Calculated properties

r²SCAN+U gives triclinic F5NiPd (P-1, triclinic) a ⟨q_Bader⟩(Ni) of 1.51 e, a ⟨q_Bader⟩(Pd) of 1.62 e and a ⟨q_Bader⟩(F) of -0.63 e.
LAK predicts that orthorhombic N4Nb2TaV (Pmm2, orthorhombic) (at a pressure of 9 GPa) has a volume per atom of 10.3 Å3/atom.
r²SCAN+rVV10 predicts that orthorhombic Cd2SeTe2Zn (Cmc2_1, orthorhombic) has an average QTAIM atomic volume of Cd of 23.4 Å^3, an average QTAIM atomic volume of Zn of 16.0 Å^3, an average QTAIM atomic volume of Te of 42.2 Å^3 and an average QTAIM atomic volume of Se of 33.4 Å^3.
HSE predicts that holmium incorporated on the silver sublattice in Cu3Ag3P2S8 (#1) (site 1a at 0.48 0.3 0.49) (remark: further charges may be stable; 4f levels left out) has a transition level ε(2+/0) measured from the VBM of 1.21 eV, a transition level ε(2+/0) measured down from the CBM of 1.12 eV, a transition level ε(0/2−) measured from the VBM of 2.18 eV and a transition level ε(0/2−) measured down from the CBM of 0.16 eV.